GGA-PBE predicts that cubic Zr5SiN8 (F-43m) has a volume of the conventional unit cell (Z = 4) of 715.0 Å³.
GGA-PBEsol predicts that tetragonal NbPt2Ni (I4/mmm) has a cell volume (Z = 2) of 114.4 Å³.
rev-vdW-DF2 predicts that TaMoS3Te (P3m1) has a cell volume V (6 atoms) of 123.4 Å³ and a volume per atom of 20.57 Å³.
PET-OMat-S (machine-learned potential) gives CsCl-type cesium iodide (Pm-3m) a volume of the conventional unit cell of 102.2 Å³ and a number of formula units Z of 1.
GFN1-xTB (tight binding) gives tetragonal MgPt8 (I4/mmm) a unit cell volume (Z = 2) of 288.8 Å³.
PET-OMat-S (machine-learned potential) predicts that cubic perovskite BaNbO3 (Pm-3m) has a unit cell volume of 71.58 Å³ and a number of atoms in the cell of 5.
r²SCAN predicts that orthorhombic DyTa4Hg5 (Cmmm) has a unit cell volume (20 atoms) of 411.0 Å³.
HSE gives Zn2BeO3 (Cmc21) a volume of the conventional unit cell of 237.4 Å³, a number of formula units Z of 4 and a volume per atom of 9.890 Å³.
r2SCAN+U+rVV10 predicts that trigonal V5O4F2 (P-3m1) has a unit-cell volume of 115.3 Å³, a number of formula units Z of 1 and a volume per atom of 10.48 Å³.
SOGGA gives In5AlP5Sb (Pmm2) a unit cell volume (12 atoms) of 306.4 Å³.
r²SCAN gives SrCuSi3 (I4mm) a unit cell volume (Z = 2) of 179.2 Å³.
GGA-PBEsol gives TiN (P63/mmc) a volume of the conventional unit cell (Z = 2) of 37.20 Å³.
GGA-PBEsol gives CdS (P63mc) a unit cell volume of 197.6 Å³ and a number of formula units Z of 4.
GGA-PBEsol gives tetragonal MgBe2HgTe4 (P-42m) a volume of the conventional unit cell of 219.6 Å³ and a number of atoms in the cell of 8.
r2SCAN+rVV10 gives monoclinic K3GdI6 (C2) a volume of the conventional unit cell (20 atoms) of 927.2 Å³ and a volume per atom of 46.36 Å³.
PET-OMAD-S (machine-learned potential) predicts that cubic LiTiRhSi (F-43m) has a unit cell volume (Z = 4) of 207.5 Å³.
GGA-PBEsol gives hexagonal Ba2AuCuAs2 (P-6m2) a conventional cell volume (6 atoms) of 153.0 Å³ and a volume per atom of 25.50 Å³.
GGA-PBE gives CaAl2CGe (P3m1) (remark: doubtful) a unit cell volume (5 atoms) of 87.23 Å³.
GGA-PBE predicts that tetragonal WSeO6 (P4/mmm) has a volume of the conventional unit cell (8 atoms) of 107.9 Å³ and a volume per atom of 13.49 Å³.
r²SCAN gives rhombohedral CoRhO3 (R3c) a unit-cell volume (hexagonal axes) of 285.0 Å³ and a number of atoms in the cell of 30.
GGA-PBEsol gives hexagonal HfPdP (P-62m) a unit cell volume (9 atoms) of 137.9 Å³.
GGA-PBEsol gives rhombohedral SnGeTe2 (R3m) a unit cell volume (hexagonal axes) of 685.4 Å³, a number of atoms in the cell of 24 and a volume per atom of 28.56 Å³.
DFT-LDA gives LaNiBi (P63/mmc) a unit cell volume (6 atoms) of 141.0 Å³ and a volume per atom of 23.50 Å³.
r2SCAN+SOC predicts that LaYSn2 (Pm) has a cell volume V of 119.9 Å³ and a number of atoms in the cell of 4.